DFT results

Q: What does GGA-PBEsol give for Y2ZrInN (space group P4/mmm)?
A: The lowest q = 0 optical phonon frequency ν_opt (minus sign if imaginary) is 107.7 cm^-1, the ρab (phonon-limited, 300 K) is 38.63 uOhm cm, the c-axis electron-phonon resistivity at 300 K is 47.29 uOhm cm, the λ is 0.450 and the mean free path of electrons at 300 K is 4.346 nm.

Q: What does r2SCAN+rVV10 give for C16H19ClO2S (space group P-1)?
A: The electron density-of-states effective mass is 3.6 m_e, the effective density of states at the conduction band edge at 300 K is 1.7e+20 per cm³, the energy difference between the first and second conduction bands is 0.11 eV, the mh is 11 m_e, the DOS effective mass m*_DOS (holes) is 10 m_e and the effective density of states at the valence band edge at 300 K is 8e+20 per cm³.